Calculated properties

compound  symmetry  case  functional  remark  result
orthorhombic potassium gold sulfide KAuS  Cmcm, orthorhombic  -  r2SCAN+rVV10  -  energy above the ground-state hull 0.0 meV per atom; cohesive energy E_c 3.45 eV/atom; crystallographic density D_x 5.65 g/cm^3; heat of formation with spin-orbit effects included -0.831 eV/atom
stannite Cu2FeSnS4(101) surface  -  terminated by half a layer of Sn, with S beneath, from the bulk band edges  HSE06  -  surface ionization potential 6.04 eV
antiperovskite Sr3SnO  -  Sn monovacancy, in the growth environment that most promotes this defect  r2SCAN+rVV10 with HSE06 band edges  further charges may be stable  E_form (E_F at midgap) 1.37 eV
rhombohedral strontium indium chromium oxide Sr3InCrO6  R-3c, rhombohedral  neutral In monovacancy, in the indium-rich limit  r2SCAN+U  -  net magnetic moment change Δμ 1 Bohr magnetons